DFT results

Crystal, Space group, experimental value, Theory, Result
rutile-type tantalum dioxide (TaO2), -, "density 9950 kg/m³, or 9.95 g/cm³", r2SCAN, E_hull 84 meV/atom; cohesive energy 7.35 eV/atom; density of states at the Fermi energy 0.37 per eV per atom; γ_bare 2.61 mJ/(mol K²); ρ 10.06 g/cm3; formation energy with SOC -2.803 eV/atom
Sc4NBr3Cl2, C2/m, -, r2SCAN, E_hull 39 meV/atom; cohesive energy 4.66 eV/atom; density of states at the Fermi energy 0.15 per eV per atom; γ_bare 3.6 mJ/(mol K²); ρ 3.92 g/cm3
Ni4PdPt, Pmmm, -, r2SCAN, E_hull 44 meV/atom; cohesive energy 4.75 eV/atom; density of states at the Fermi energy 1.13 per eV per atom; γ_bare 16.02 mJ/(mol K²); ρ 12.12 g/cm3; formation energy with SOC -0.019 eV/atom
Ti2Ru3Ga, P-3m1, -, r2SCAN, E_hull 0.0 meV/atom; cohesive energy 5.94 eV/atom; density of states at the Fermi energy 0.53 per eV per atom; γ_bare 7.56 mJ/(mol K²); ρ 9.23 g/cm3
Pt8Cu2Al, C2/m, -, r2SCAN, E_hull 46 meV/atom; cohesive energy 5.48 eV/atom; density of states at the Fermi energy 0.67 per eV per atom; γ_bare 17.4 mJ/(mol K²); ρ 17.84 g/cm3; formation energy with SOC -0.299 eV/atom
CaPdAgGe2, I-4m2, -, r2SCAN, E_hull 44 meV/atom; cohesive energy 3.86 eV/atom; density of states at the Fermi energy 0.42 per eV per atom; γ_bare 5.00 mJ/(mol K²); ρ 6.81 g/cm3
Tl2PuSnTe4, P2/m, -, r²SCAN+rVV10, E_hull 30 meV/atom; cohesive energy 3.38 eV/atom; density of states at the Fermi energy 0.54 per eV per atom; γ_bare 10.24 mJ/(mol K²); ρ 7.80 g/cm3; formation energy with SOC -0.611 eV/atom
Ca2Pd3CuAl4, P-4m2, -, r2SCAN, E_hull 52 meV/atom; cohesive energy 4.14 eV/atom; density of states at the Fermi energy 0.46 per eV per atom; γ_bare 10.9 mJ/(mol K²); ρ 5.07 g/cm3
Zr4AgAuN2, Amm2, -, r2SCAN, E_hull 17 meV/atom; cohesive energy 6.02 eV/atom; density of states at the Fermi energy 0.29 per eV per atom; γ_bare 5.52 mJ/(mol K²); ρ 8.99 g/cm3; formation energy with SOC -1.202 eV/atom
Mo2FeNi3, P63/mmc, -, r2SCAN, E_hull 84 meV/atom; cohesive energy 4.98 eV/atom; density of states at the Fermi energy 0.61 per eV per atom; γ_bare 8.70 mJ/(mol K²); ρ 9.50 g/cm3
Co3NiAs12, R-3, -, r2SCAN, E_hull 15 meV/atom; cohesive energy 3.58 eV/atom; density of states at the Fermi energy 0.29 per eV per atom; γ_bare 11.0 mJ/(mol K²); ρ 6.75 g/cm3
Ni2Fe3Sn(PO4)6, R3, -, r²SCAN+U, E_hull 46 meV/atom; density of states at the Fermi energy 0.27 per eV per atom; γ_bare 22.7 mJ/(mol K²); ρ 3.71 g/cm3; formation energy with SOC -2.103 eV/atom
ScCuAu4, P4/mmm, -, r2SCAN, E_hull 89 meV/atom; cohesive energy 4.00 eV/atom; density of states at the Fermi energy 0.34 per eV per atom; γ_bare 4.80 mJ/(mol K²); ρ 14.47 g/cm3; formation energy with SOC -0.408 eV/atom
Co8Ge, I4/mmm, -, r2SCAN, E_hull 48 meV/atom; cohesive energy 4.61 eV/atom; density of states at the Fermi energy 0.63 per eV per atom; γ_bare 13.32 mJ/(mol K²); ρ 9.00 g/cm3
Sc6RuPd5, Cmmm, -, r2SCAN, E_hull 11 meV/atom; cohesive energy 5.12 eV/atom; density of states at the Fermi energy 0.58 per eV per atom; γ_bare 16.3 mJ/(mol K²); ρ 7.12 g/cm3
Ca2Pt4Ga3Bi, P-4m2, -, r2SCAN, E_hull 90 meV/atom; cohesive energy 4.57 eV/atom; density of states at the Fermi energy 0.37 per eV per atom; γ_bare 8.8 mJ/(mol K²); ρ 10.65 g/cm3; formation energy with SOC -0.763 eV/atom
Ta5Nb6Pt, Immm, -, r2SCAN, E_hull 33 meV/atom; cohesive energy 7.15 eV/atom; density of states at the Fermi energy 0.91 per eV per atom; γ_bare 25.7 mJ/(mol K²); ρ 12.96 g/cm3; formation energy with SOC -0.144 eV/atom
BaYPt2, P4/mmm, -, r2SCAN, E_hull 74 meV/atom; cohesive energy 5.43 eV/atom; density of states at the Fermi energy 0.44 per eV per atom; γ_bare 4.12 mJ/(mol K²); ρ 10.49 g/cm3; formation energy with SOC -0.993 eV/atom
YCuGa, P-6m2, -, r2SCAN, E_hull 12 meV/atom; cohesive energy 4.19 eV/atom; density of states at the Fermi energy 0.50 per eV per atom; γ_bare 3.54 mJ/(mol K²); ρ 6.42 g/cm3
Sc4MgRh3, P4/mmm, -, r2SCAN, E_hull 64 meV/atom; cohesive energy 5.02 eV/atom; density of states at the Fermi energy 0.70 per eV per atom; γ_bare 13.28 mJ/(mol K²); ρ 6.01 g/cm3
TaFeIrZn, F-43m, -, r2SCAN, E_hull 61 meV/atom; cohesive energy 5.62 eV/atom; density of states at the Fermi energy 0.72 per eV per atom; γ_bare 6.80 mJ/(mol K²); ρ 14.4 g/cm3; formation energy with SOC -0.325 eV/atom
Cu6MgO8, Fm-3m, -, r2SCAN, E_hull 16 meV/atom; cohesive energy 4.19 eV/atom; density of states at the Fermi energy 0.17 per eV per atom; γ_bare 5.9 mJ/(mol K²); ρ 4.86 g/cm3
FeNi3, Cmmm, -, r2SCAN, E_hull 70 meV/atom; cohesive energy 4.72 eV/atom; density of states at the Fermi energy 0.79 per eV per atom; γ_bare 7.44 mJ/(mol K²); ρ 8.86 g/cm3
SrPt2As2, P2_1/c, -, r2SCAN, E_hull 65 meV/atom; cohesive energy 4.63 eV/atom; density of states at the Fermi energy 0.56 per eV per atom; γ_bare 6.55 mJ/(mol K²); ρ 10.41 g/cm3; formation energy with SOC -0.833 eV/atom
SrGaSi, P-6m2, -, r2SCAN, E_hull 0.0 meV/atom; cohesive energy 3.65 eV/atom; density of states at the Fermi energy 0.32 per eV per atom; γ_bare 2.28 mJ/(mol K²); ρ 4.30 g/cm3
La2Ir4GeP3, P-4m2, -, r2SCAN, E_hull 56 meV/atom; cohesive energy 6.07 eV/atom; density of states at the Fermi energy 0.52 per eV per atom; γ_bare 12.2 mJ/(mol K²); ρ 11.62 g/cm3; formation energy with SOC -1.013 eV/atom
YTi2Co2, I4/mmm, -, r2SCAN, E_hull 142 meV/atom; cohesive energy 4.77 eV/atom; density of states at the Fermi energy 0.65 per eV per atom; γ_bare 7.70 mJ/(mol K²); ρ 6.00 g/cm3
Pd13Se2, P-1, -, r2SCAN, E_hull 39 meV/atom; cohesive energy 3.97 eV/atom; density of states at the Fermi energy 0.81 per eV per atom; γ_bare 28.8 mJ/(mol K²); ρ 11.04 g/cm3
Mg3Ag4, I4/mmm, -, r2SCAN, E_hull 61 meV/atom; cohesive energy 2.50 eV/atom; density of states at the Fermi energy 0.29 per eV per atom; γ_bare 4.83 mJ/(mol K²); ρ 6.56 g/cm3
Nb6IrSb, Pm-3, -, r2SCAN, E_hull 93 meV/atom; cohesive energy 6.37 eV/atom; density of states at the Fermi energy 1.11 per eV per atom; γ_bare 20.96 mJ/(mol K²); ρ 10.2 g/cm3; formation energy with SOC -0.341 eV/atom
Nb4C3P, P6_3/mmc, -, r2SCAN, E_hull 20 meV/atom; cohesive energy 7.25 eV/atom; density of states at the Fermi energy 0.24 per eV per atom; γ_bare 4.56 mJ/(mol K²); ρ 7.35 g/cm3
Cs3YTh2Se6, C2/m, -, r²SCAN+rVV10, E_hull 27 meV/atom; cohesive energy 4.83 eV/atom; density of states at the Fermi energy 0.51 per eV per atom; γ_bare 14.5 mJ/(mol K²); ρ 6.02 g/cm3; formation energy with SOC -1.860 eV/atom